compound	space group	theory	result
Ti8Cr	I4/mmm	r2SCAN+rVV10	conventional cell volume (Z = 2) 295.2 Å³; volume per atom 16.40 Å³
ZrTi3Si4	Pmmm	SevenNet-l3i5 (machine-learned potential)	unit cell volume 125.3 Å³; number of formula units Z 1; volume per atom 15.66 Å³
Ti3Pd5	P4/mmm	MEAM (force field)	conventional cell volume 121.8 Å³; number of atoms in the cell 8
BaHCl	P4/nmm	GGA-PBEsol	cell volume V (Z = 2) 133.2 Å³; volume per atom 22.20 Å³